{"compound": "Sc2ZrN3", "space_group": "Immm", "method": "r2SCAN+rVV10", "unit cell volume [Å³]": 138.1, "number of formula units Z": 2, "volume per atom [Å³]": 11.51}
{"compound": "Rb2HgBr4", "space_group": "P21", "method": "r2SCAN+rVV10", "unit-cell volume [Å³]": 513.2, "number of atoms in the cell": 14}
{"compound": "Mg2NiIn", "space_group": "P63/mmc", "method": "r2SCAN", "conventional cell volume [Å³]": 146.7, "number of formula units Z": 2}
{"compound": "SnCdSeTe", "space_group": "R3m", "method": "PET-OMat-S (machine-learned potential)", "unit-cell volume (hexagonal axes) [Å³]": 342.2, "number of formula units Z": 3}
{"compound": "La2ZnSb4", "space_group": "P-4m2", "method": "r2SCAN+rVV10", "volume of the conventional unit cell [Å³]": 199.0, "number of atoms in the cell": 7}
{"compound": "Sr2ScBiSn2O9", "space_group": "Cmmm", "method": "MACE-MPA-0 (machine-learned potential)", "unit cell volume (Z = 2) [Å³]": 413.5}
{"compound": "Rb2CuVSe4", "space_group": "Fddd", "method": "r2SCAN+rVV10", "cell volume V (64 atoms) [Å³]": 1836}
{"compound": "LaYB4C4", "space_group": "P4/m", "method": "PET-MAD-S 1.6 (machine-learned potential)", "conventional cell volume [Å³]": 110.1, "number of atoms in the cell": 10}
{"compound": "CaScHf3N5", "space_group": "C2/m", "method": "r2SCAN", "volume of the conventional unit cell (40 atoms) [Å³]": 482.0}
{"compound": "Zr10Sn3Bi3", "space_group": "P-62m", "method": "r2SCAN", "volume of the unit cell [Å³]": 372.5, "number of atoms in the cell": 16}
{"compound": "Mo2Ag2CuAl3", "space_group": "P4mm", "method": "PBEsol", "volume of the unit cell [Å³]": 119.6, "number of atoms in the cell": 8}
{"compound": "NaCuHgSnSe4", "space_group": "I-4", "method": "r2SCAN", "cell volume (16 atoms) [Å³]": 438.5, "volume per atom [Å³]": 27.41}
{"compound": "K2AuGaCl6", "space_group": "Fm-3m", "method": "PBEsol", "cell volume (40 atoms) [Å³]": 1001}
{"compound": "Cs3InCl4", "space_group": "Cmcm", "method": "r2SCAN+rVV10", "unit cell volume (Z = 4) [Å³]": 1076}
{"compound": "Sr16Bi7PdPtSc7O48", "space_group": "P1", "method": "r2SCANh", "cell volume V [Å³]": 1079, "number of formula units Z": 1}
{"compound": "CuSiF6", "space_group": "P-31c", "method": "SevenNet-0 (machine-learned potential)", "unit cell volume (Z = 2) [Å³]": 181.1}
{"compound": "L10 TiGa", "method": "PBE", "conventional cell volume (2 atoms) [Å³]": 31.60}
{"compound": "Hf2TaSi6", "space_group": "C222", "method": "r2SCAN", "unit-cell volume [Å³]": 277.2, "number of atoms in the cell": 18, "volume per atom [Å³]": 15.40}
{"compound": "CaCl2", "space_group": "Fm-3m", "method": "PBEsol", "unit cell volume (12 atoms) [Å³]": 290.6}
{"compound": "BeHfF6", "space_group": "P1", "method": "rev-vdW-DF2", "cell volume V [Å³]": 94.08, "number of formula units Z": 1}
{"compound": "AgIn2Te4", "space_group": "I-4", "method": "r2SCAN+rVV10", "unit cell volume (14 atoms) [Å³]": 468.2, "volume per atom [Å³]": 33.44}
{"compound": "Ta2Pd3", "space_group": "Fmmm", "method": "MACE-MPA-0 (machine-learned potential)", "conventional cell volume [Å³]": 325.5, "number of atoms in the cell": 20}
{"compound": "Ta2VMoC2", "space_group": "P3m1", "method": "r2SCAN", "unit cell volume (6 atoms) [Å³]": 76.66}
{"compound": "Cr2ZnGe", "space_group": "P4/mmm", "method": "r2SCAN", "unit cell volume (Z = 1) [Å³]": 59.16, "volume per atom [Å³]": 14.79}